DFT results

Compound, Symmetry, Theory, Result
Cu3Ni2Sc, P6/mmm, r2SCAN, energy above hull (E_hull) 49 meV per atom; cohesive energy (E_coh) 4.37 eV/atom; D(E_F) 0.45 per eV per atom; bare electronic specific heat coefficient γ 6.36 mJ/(mol K²); crystal density 7.46 g/cm3
Fe4Ge4Hf3, Immm, r2SCAN, energy above hull (E_hull) 57 meV per atom; cohesive energy (E_coh) 5.25 eV/atom; D(E_F) 0.41 per eV per atom; bare electronic specific heat coefficient γ 10.7 mJ/(mol K²); crystal density 10.28 g/cm3; E_form (SOC) -0.410 eV/atom
AuSbTl, Pna21, r²SCAN+rVV10, energy above hull (E_hull) 0.0 meV per atom; cohesive energy (E_coh) 3.08 eV/atom; D(E_F) 0.18 per eV per atom; bare electronic specific heat coefficient γ 1.26 mJ/(mol K²); crystal density 11.06 g/cm3; E_form (SOC) -0.087 eV/atom
K4LiCe3Se8, R-3m, r²SCAN+rVV10, energy above hull (E_hull) 27 meV per atom; cohesive energy (E_coh) 4.27 eV/atom; D(E_F) 0.92 per eV per atom; bare electronic specific heat coefficient γ 34.7 mJ/(mol K²); crystal density 4.29 g/cm3
C3Cr2Ti4Zn3, C2/c, r2SCAN, energy above hull (E_hull) 156 meV per atom; cohesive energy (E_coh) 4.86 eV/atom; D(E_F) 0.40 per eV per atom; bare electronic specific heat coefficient γ 11.4 mJ/(mol K²); crystal density 5.76 g/cm3
Au4Cs7F, C2/m, r2SCAN, energy above hull (E_hull) 47 meV per atom; cohesive energy (E_coh) 2.29 eV/atom; D(E_F) 0.52 per eV per atom; bare electronic specific heat coefficient γ 14.6 mJ/(mol K²); crystal density 5.18 g/cm3; E_form (SOC) -0.648 eV/atom
Nb5OPt3, P63/mcm, r2SCAN, energy above hull (E_hull) 26 meV per atom; cohesive energy (E_coh) 6.75 eV/atom; D(E_F) 0.74 per eV per atom; bare electronic specific heat coefficient γ 15.57 mJ/(mol K²); crystal density 12.69 g/cm3; E_form (SOC) -0.967 eV/atom
NbSeTa, P4/nmm, r²SCAN+rVV10, energy above hull (E_hull) 0.0 meV per atom; cohesive energy (E_coh) 6.56 eV/atom; D(E_F) 0.57 per eV per atom; bare electronic specific heat coefficient γ 4.02 mJ/(mol K²); crystal density 10.38 g/cm3; E_form (SOC) -0.623 eV/atom
Y2Ni3Si2, C2/m, r2SCAN, energy above hull (E_hull) 65 meV per atom; cohesive energy (E_coh) 5.21 eV/atom; D(E_F) 0.65 per eV per atom; bare electronic specific heat coefficient γ 10.78 mJ/(mol K²); crystal density 6.05 g/cm3
Fe4Ge2Zr3, P-62m, r2SCAN, energy above hull (E_hull) 65 meV per atom; cohesive energy (E_coh) 5.27 eV/atom; D(E_F) 0.72 per eV per atom; bare electronic specific heat coefficient γ 15.30 mJ/(mol K²); crystal density 7.36 g/cm3
Ba5Br3P5, C2/m, r²SCAN+rVV10, energy above hull (E_hull) 5 meV per atom; cohesive energy (E_coh) 4.21 eV/atom; D(E_F) 0.13 per eV per atom; bare electronic specific heat coefficient γ 4.0 mJ/(mol K²); crystal density 4.24 g/cm3
Cs5F12Np2, P-1, r²SCAN+U, energy above hull (E_hull) 22 meV per atom; D(E_F) 0.46 per eV per atom; bare electronic specific heat coefficient γ 20.7 mJ/(mol K²); crystal density 5.42 g/cm3; N(E_F) including spin-orbit coupling 0.50 per eV per atom